{"formula": "C₁₈H₁₀Cl₂N₄O₄", "sg": "No. 2", "xc": "r²SCAN+rVV10", "mean C Bader volume [Å^3]": 8.6, "mean H Bader volume [Å^3]": 5.8, "mean O Bader volume [Å^3]": 13.6, "mean N Bader volume [Å^3]": 16.1, "mean Cl Bader volume [Å^3]": 29.3}
{"formula": "AgSb₂TeSe₃", "sg": "No. 166", "xc": "r²SCAN+rVV10", "mean Ag Bader volume [Å^3]": 23.5, "mean Sb Bader volume [Å^3]": 22.3, "mean Te Bader volume [Å^3]": 39.0, "mean Se Bader volume [Å^3]": 31.0}
{"formula": "Y4PtAsS2", "sg": "P2/m", "xc": "r²SCAN", "mean Y Bader volume [Å^3]": 15.3, "mean Pt Bader volume [Å^3]": 33.7, "mean As Bader volume [Å^3]": 32.4, "mean S Bader volume [Å^3]": 28.4}
{"formula": "Eu₃Ir₄Ge₄", "sg": "No. 217", "xc": "r²SCAN", "mean Eu Bader volume [Å^3]": 20.0, "mean Ir Bader volume [Å^3]": 22.7, "mean Ge Bader volume [Å^3]": 18.3}
{"formula": "Ta₁₄NbSn", "sg": "No. 65", "xc": "r²SCAN", "mean Ta Bader volume [Å^3]": 18.0, "mean Nb Bader volume [Å^3]": 17.0, "mean Sn Bader volume [Å^3]": 21.8}
{"formula": "MnH₂I₂", "sg": "No. 12", "xc": "r²SCAN+U+rVV10", "mean Mn Bader volume [Å^3]": 13.5, "mean H Bader volume [Å^3]": 9.9, "mean I Bader volume [Å^3]": 45.2}
{"formula": "C₁₀H₂₂MgO₂", "sg": "No. 15", "xc": "r²SCAN+rVV10", "mean Mg Bader volume [Å^3]": 6.1, "mean H Bader volume [Å^3]": 6.9, "mean C Bader volume [Å^3]": 9.5, "mean O Bader volume [Å^3]": 13.8}
{"formula": "NaIn₂PaSe₄", "sg": "No. 10", "xc": "r²SCAN+rVV10", "mean Na Bader volume [Å^3]": 9.4, "mean In Bader volume [Å^3]": 28.3, "mean Pa Bader volume [Å^3]": 20.5, "mean Se Bader volume [Å^3]": 34.4}
{"formula": "K₃La₃PaS₈", "sg": "No. 166", "xc": "r²SCAN+rVV10", "mean K Bader volume [Å^3]": 21.9, "mean La Bader volume [Å^3]": 21.6, "mean Pa Bader volume [Å^3]": 20.4, "mean S Bader volume [Å^3]": 36.0}
{"formula": "Pb5ZnGa6S15", "sg": "Ama2", "xc": "r²SCAN", "mean Pb Bader volume [Å^3]": 25.5, "mean Zn Bader volume [Å^3]": 13.4, "mean Ga Bader volume [Å^3]": 12.2, "mean S Bader volume [Å^3]": 28.3}
{"formula": "Mn₂Pd₅Pt", "sg": "No. 55", "xc": "r²SCAN", "mean Mn Bader volume [Å^3]": 10.6, "mean Pd Bader volume [Å^3]": 15.9, "mean Pt Bader volume [Å^3]": 18.2}
{"formula": "Zr₄CoZn₃", "sg": "No. 123", "xc": "r²SCAN", "mean Zr Bader volume [Å^3]": 16.3, "mean Co Bader volume [Å^3]": 19.0, "mean Zn Bader volume [Å^3]": 19.7}
{"formula": "Mg2CuAu5", "sg": "Pbam", "xc": "r²SCAN", "mean Mg Bader volume [Å^3]": 5.5, "mean Cu Bader volume [Å^3]": 12.5, "mean Au Bader volume [Å^3]": 21.8}
{"formula": "Ba4Sr3In", "sg": "P4/mmm", "xc": "r²SCAN", "mean Ba Bader volume [Å^3]": 47.3, "mean Sr Bader volume [Å^3]": 69.2, "mean In Bader volume [Å^3]": 53.7}